Simulation summary

| Formula | Space group | System | Functional | Remark | Result |
|---|---|---|---|---|---|
| C16H17NO5S | P-1 | - | r²SCAN+rVV10 | - | electron density-of-states effective mass 13 m0; Nc at room temperature 1.2e+21 cm^-3; energy distance from the lowest conduction band to the next 0.11 eV; hole effective mass 11 m0; hole density-of-states effective mass 7.3 m0; NV (300 K) 4.9e+20 cm^-3 |
| bismuth oxysulfide (Bi2O2S) | Pnnm | Cl atom occupying a S lattice site | the study of a defect (r²SCAN, against HSE06's band edges) | - | E_form (mid-gap Fermi level, growth conditions favoring the defect) -0.68 eV |
| MnAu6Al | I4/mmm | - | r2SCAN meta-GGA | - | magnetisation μ0M 0.36 T; spin polarization at EF -3 % |
| Ca4PdN2 | Cmcm | P atom occupying a N lattice site, growth conditions most conducive to defect formation | r²SCAN with HSE06 band edges | - | defect formation energy of the +3 charge state for EF at the valence band edge 1.78 eV; defect formation energy of the +2 charge state for EF at the valence band edge 1.87 eV |
| AgAuSe2 | C2/m | - | r2SCAN meta-GGA | - | B/G 3.00; speed of sound (longitudinal) 2.44 km s⁻¹; transverse speed of sound 1.17 km s⁻¹; average sound speed v_avg 1.32 km s⁻¹; Debye temperature (ΘD) 138 K; minimum lattice thermal conductivity 0.33 W m⁻¹ K⁻¹ |
| monolayer GaTe/Au(110) | - | - | r²SCAN+rVV10 with HSE06 band edges | this method failed a lab check: a barrier's change between two contacts, against spectra | Schottky barrier height for electrons 0.589 eV; Schottky barrier height for holes 1.53 eV |
| BaP3NO11 | P21/c | - | r2SCAN meta-GGA | - | volume per atom 16.3 Å³/atom |
| AlVO3 | P-1 | - | r²SCAN+U | - | single-axis rms displacement u_rms (Al, 298 K) 0.058 Å; single-axis rms displacement u_rms (V, 298 K) 0.056 Å; single-axis rms displacement u_rms (O, 298 K) 0.064 Å |
| silver tetrachloroaurate (AgAuCl4) | C2/c | F atom occupying a Cl lattice site, 8f site at (0.12, 0.02, 0.41) | r²SCAN+rVV10 with HSE06 band edges | - | zero-phonon line energy E_ZPL for capture of an electron by the defect with charge +1 1.60 eV; lattice relaxation energy for electron capture by the +1 charge state 0.33 eV; ⟨ħω⟩ (e⁻ capture, initial q = +1) 22 meV; lower limit of the Huang-Rhys parameter for electron capture at q = +1 15.3; classical electron capture barrier ΔEb (initial charge +1) 1.21 eV; luminescence peak if a centre of charge +1 captures an electron radiatively 1.27 eV |
| InAlN2 | I-42d | N vacancy | HSE06 hybrid DFT | further charges may be stable | ε(+3/+2) − Ev 0.41 eV; Ec − ε(+3/+2) 2.12 eV; ε(+2/+1) − Ev 0.51 eV; Ec − ε(+2/+1) 2.03 eV; ε(+1/0) − Ev 2.51 eV; Ec − ε(+1/0) 0.03 eV |
| cubic double perovskite lead indium niobate | - | - | MS2 | - | volume per atom 13.8 Å³/atom |
| CsSbO3 | C2/m | - | PBE0 | - | heat of formation -1.52 eV atom⁻¹ |